{"compound": "Hf2MnPd", "space_group": "Fm-3m", "method": "DFT (r2SCAN)", "energy above the ground-state hull [meV/atom]": 174, "cohesive energy of the solid [eV/atom]": 5.27, "density of states at the Fermi energy [per eV per atom]": 0.93, "bare Sommerfeld coefficient [mJ/(mol K²)]": 8.76, "density [g/cm3]": 12.82, "E_form (SOC) [eV/atom]": -0.270}
{"compound": "Ti3GaC2 (titanium gallium carbide)", "space_group": "P63/mmc", "method": "DFT (r2SCAN)", "energy above the ground-state hull [meV/atom]": 0.0, "cohesive energy of the solid [eV/atom]": 6.28, "density of states at the Fermi energy [per eV per atom]": 0.28, "bare Sommerfeld coefficient [mJ/(mol K²)]": 3.96, "density [g/cm3]": 5.26}
{"compound": "PuAm4O10 (plutonium americium oxide)", "space_group": "I4/mmm", "method": "DFT (r2SCAN)", "energy above the ground-state hull [meV/atom]": 1, "cohesive energy of the solid [eV/atom]": 5.91, "density of states at the Fermi energy [per eV per atom]": 0.62, "bare Sommerfeld coefficient [mJ/(mol K²)]": 21.9, "density [g/cm3]": 11.72, "E_form (SOC) [eV/atom]": -3.293}
{"compound": "intermetallic V2Mn", "space_group": "I4/mmm", "method": "DFT (r2SCAN)", "energy above the ground-state hull [meV/atom]": 13, "cohesive energy of the solid [eV/atom]": 4.33, "density of states at the Fermi energy [per eV per atom]": 0.49, "bare Sommerfeld coefficient [mJ/(mol K²)]": 3.48, "density [g/cm3]": 7.02}
{"compound": "Ag6Te2Se", "space_group": "C2/c", "method": "r2SCAN+rVV10", "energy above the ground-state hull [meV/atom]": 67, "cohesive energy of the solid [eV/atom]": 3.00, "density of states at the Fermi energy [per eV per atom]": 0.016, "bare Sommerfeld coefficient [mJ/(mol K²)]": 0.36, "density [g/cm3]": 8.07, "E_form (SOC) [eV/atom]": -0.026}
{"compound": "intermetallic Y4RuZn", "space_group": "F-43m", "method": "DFT (r2SCAN)", "energy above the ground-state hull [meV/atom]": 41, "cohesive energy of the solid [eV/atom]": 4.32, "density of states at the Fermi energy [per eV per atom]": 0.80, "bare Sommerfeld coefficient [mJ/(mol K²)]": 11.34, "density [g/cm3]": 5.73}
{"compound": "intermetallic V4Pt5Au", "space_group": "P4/mmm", "method": "DFT (r2SCAN)", "energy above the ground-state hull [meV/atom]": 49, "cohesive energy of the solid [eV/atom]": 5.59, "density of states at the Fermi energy [per eV per atom]": 0.62, "bare Sommerfeld coefficient [mJ/(mol K²)]": 14.7, "density [g/cm3]": 15.58, "E_form (SOC) [eV/atom]": -0.534}
{"compound": "Y6As3PS2", "space_group": "C2/m", "method": "DFT (r2SCAN)", "energy above the ground-state hull [meV/atom]": 10, "cohesive energy of the solid [eV/atom]": 5.57, "density of states at the Fermi energy [per eV per atom]": 0.26, "bare Sommerfeld coefficient [mJ/(mol K²)]": 7.3, "density [g/cm3]": 5.08}